DFT results

K2Cu5(OH)4Cl8·2H2O (Pc)
functional: r2SCAN+U
spontaneous magnetization: 0.026 T